Calculated properties

Calculations on YRhIr₂B in #123 with DFT-r2SCAN yield a ΔEf of -0.76 eV per atom.